First-principles data

tetragonal Dy2Pd2In (space group P4/mbm), (100) slab, outermost layer half a plane of In, subsurface Pd; DFT (r2SCAN); E_vac − E_F 3.91 eV